DFT results

1. trigonal Sb₂Te(0001)/monoclinic SrNb₂O₆(011) interface: r²SCAN+rVV10 shortest interatomic distance across the interface 2.57 Å, interfacial dipole energy 0.94 eV
2. β′-NbRu(101)/tetragonal PbClF(001) interface: r²SCAN+rVV10 shortest interatomic distance across the interface 2.41 Å, interfacial dipole energy -0.795 eV